{"compound": "Co2AlSi3", "space_group": "P-4m2", "method": "r2SCAN meta-GGA", "volume of the conventional unit cell [Å³]": 78.18, "number of atoms in the cell": 6}